First-principles data

Formula  Symmetry  Method  Remark  Result
amorphous Si44C30H26 (density 2.052 g/cm³)  -  r2SCAN+rVV10  a learned potential made the glass  Young's modulus 101.781 GPa; mean bond length 1.954 Å; formation energy 0.118 eV/atom; pressure -2.583 GPa
amorphous Si64C17N11O8 (density 2.235 g/cm³)  -  r2SCAN+rVV10  a learned potential made the glass  Young's modulus 123.149 GPa; mean bond length 2.046 Å; formation energy -0.266 eV/atom; pressure -5.804 GPa
VCoP  Pnma  r²SCAN  -  Young's modulus 353 GPa; Poisson ratio 0.22; density 6.85 g/cm³; hydrostatic bulk modulus 213 GPa; universal anisotropy index 0.11; bulk over shear modulus 1.48